First-principles data

formula  symmetry  case  method  remark  result
Ga2SiTe  No. 122  (102) slab  r2SCAN+rVV10  -  γ_surf 0.8 J/m2
K2CoF5  No. 47  -  r2SCAN+U  -  E_hull 27 meV per atom; density 2.87 g/cc
Tl2HgI8  No. 12  -  r2SCAN+rVV10  -  calculated energy gap 0.8 eV
Ni2CdZnSe4  No. 121  -  DFT-PBEsol  -  formation enthalpy -0.3 eV per atom
InGeF3  No. 4  -  r2SCAN+rVV10  -  E_hull 220 meV per atom; E_coh 3.93 eV per atom; density 4.53 g/cc
TiRhIrIn  No. 216  -  DFT-r2SCAN  -  magnetisation μ_0M 0.15 T; spin polarisation at the Fermi level 21 %
Pnnm CaBr2(010) on Fm-3m PbTe(100)  -  -  r2SCAN+rVV10 with HSE06 band edges  -  valence band offset of the film with respect to the substrate -3.24 eV
Ba2AuAl2  No. 15  -  DFT-r2SCAN  -  Ba 5d PDOS at E_F (states/eV/Ba atom) 0.72; Au 5d PDOS at E_F (states/eV/Au atom) 0.071; Al 3p PDOS at E_F (states/eV/Al atom) 0.53
RbMgAlH6  No. 74  -  DFT-r2SCAN  -  mean Bader charge on rubidium atoms 0.85 e; mean Bader charge on magnesium atoms 1.67 e; mean Bader charge on aluminum atoms 2.37 e; mean Bader charge on hydrogen atoms -0.81 e
Ag7ScF12  No. 148  -  DFT-r2SCAN  -  square root of the c-axis mean-square displacement (MSD) of Ag at 298 K 0.157 angstrom; rms displacement of Ag perpendicular to c at 298 K 0.142 angstrom; square root of the c-axis mean-square displacement (MSD) of Sc at 298 K 0.126 angstrom; rms displacement of Sc perpendicular to c at 298 K 0.117 angstrom; square root of the c-axis mean-square displacement (MSD) of F at 298 K 0.183 angstrom; rms displacement of F perpendicular to c at 298 K 0.179 angstrom
La3AuGa3Ge2  No. 189  -  DFT-r2SCAN  -  mean Bader charge on lanthanum atoms 1.40 e; mean Bader charge on gold atoms -1.24 e; mean Bader charge on gallium atoms -0.15 e; mean Bader charge on germanium atoms -1.26 e
BaCaGe  No. 62  -  HSE06+SOC  -  intrinsic charge-carrier density (n_i, 600 K) 1.1e+17 cm^-3; intrinsic charge-carrier density (n_i, 900 K) 2e+18 cm^-3
Rb2VCl4F2  No. 12  -  r2SCAN+U+rVV10  -  zz component of the Rb electric-field-gradient tensor in its principal axis system -1.13 ×10²¹ V/m²; EFG asymmetry parameter η at the Rb site 0.43; absolute value of the nuclear quadrupole coupling constant of rubidium 3.64 MHz; highest Rb NQR frequency 1.88 MHz; zz component of the V electric-field-gradient tensor in its principal axis system 0.60 ×10²¹ V/m²; EFG asymmetry parameter η at the V site 0.71
SrMgGe  No. 62  at 300 K  DFT-r2SCAN  -  lattice contribution to the thermal conductivity 3.2 W m-1 K-1; lattice thermal conductivity κ_pure of isotopically pure material 3.3 W m-1 K-1; lattice thermal conductivity κ_L for 100 nm grains 2.4 W m-1 K-1; phonon thermal diffusivity 2.1 mm²/s; isochoric volumetric heat capacity 1.53 MJ/(m³ K); heat-capacity-weighted anharmonic linewidth (% of frequency) 1.4
NiW2O7  No. 9  -  r2SCAN+U+rVV10  -  calculated E_g^dir 2.67 eV
Ag5GaAl6  No. 12  -  DFT-r2SCAN  -  interband ε_2 at 3 eV 12; interband ε_2 at 5 eV 3.1
ScInSe2  No. 166  -  r2SCAN and r2SCAN+rVV10  -  high-frequency dielectric constant 10.8; ionic part of the relative permittivity 29.9; refractive index n 3.29; birefringence 0.339; below-bandgap Fresnel reflectance 0.285; optical polarizability 18.3 Å³ per formula unit
Y4SnTeSe2  No. 10  -  r2SCAN+rVV10  -  DOS at the Fermi level 0.34 per eV per atom
BaSnSeO6  P312  -  DFT-r2SCAN  -  atomic volume 15 Å3/atom
CoAl2Cr3S8  R3m  -  r2SCAN and HSE06  -  highest longitudinal piezoelectric constant e 0.20 C m⁻²; effective d_33 along the optimum direction 2.9 pC/N; largest shear piezoelectric strain coefficient 7.6 pC/N; unsigned hydrostatic piezo coefficient d_h 1.3 pC/N; piezoelectric voltage constant g_33 maximized over crystal orientation 27.5 mV m/N; maximum k_t² 0.2 %
CuAgCl2  No. 115  -  AM05  -  bulk modulus 44 GPa
Y3AlGe3  No. 63  -  DFT-r2SCAN  -  mean atoms-in-molecules (AIM) basin volume for Y 16.8 Å³; mean atoms-in-molecules (AIM) basin volume for Al 17.6 Å³; mean atoms-in-molecules (AIM) basin volume for Ge 28.0 Å³
O60Sr20Ti20 glass  -  hydrogen substituting for oxygen (H_O), mean over sites  DFT-HSE06  this method missed its lab check; a learned potential made the glass; only 2 of 6 sites gave a value  vertical charge transition level above the VBM, charge +1 to 0 4.81 eV; vertical defect level below E_c, charge state +1 to 0 0.07 eV
olivine-type Mg2SiS4  -  native silicon interstitial (Si_i)  DFT-HSE06  -  (4+/2+) CTL above the VBM 1.17 eV; (4+/2+) CTL below the CBM 2.85 eV; (2+/0) CTL above the VBM 2.03 eV; (2+/0) CTL below the CBM 2.00 eV; acceptor ionization energy (0/-) 2.95 eV; (0/-) CTL below the CBM 1.08 eV
Mg8CuZn4  No. 87  -  DFT-r2SCAN  -  atomic volume 19 Å3/atom
AuPdCuSn  No. 119  -  HSEsol  -  calculated energy gap 0.0 eV
AgRhSe2  No. 160  -  DFT-PBEsol  -  lowest Γ-point phonon frequency excluding acoustic modes (imaginary reported as negative) 45.28 cm^-1
IrWO5  Amm2  -  MS0  -  density of states within about 0.4 eV of the Fermi energy 0.249 states/eV per atom
Mg2Cd3TeS4  No. 119  -  r2SCAN+rVV10  -  Pugh ratio (K/G) 3.51; longitudinal sound velocity 4.34 km s⁻¹; transverse elastic wave velocity v_t 1.97 km s⁻¹; average acoustic velocity 2.22 km s⁻¹; T_Debye 224 K; minimal lattice thermal conductivity (k_min) 0.53 W m-1 K-1
ordered Hf0.5Zr0.5O2  No. 7  lanthanum–yttrium complex (La_Hf–Y_Zr), an ordered alloy  DFT-r2SCAN  -  metastable acceptor ionization energy (0/-) 0.28 eV; metastable (-/2-) CTL above the VBM 0.24 eV
Mn2Pt5Zn  No. 55  -  r2SCAN, from the optical spectrum  -  free-carrier plasma energy 3.92 eV
Y3CuSiS7  No. 173  nitrogen substituting for sulfur (N_S), site 6c at 0.11 0.58 0.74, in the growth that favours it most  r2SCAN with HSE06 band edges  -  defect formation energy with E_F halfway between the VBM and CBM 1.95 eV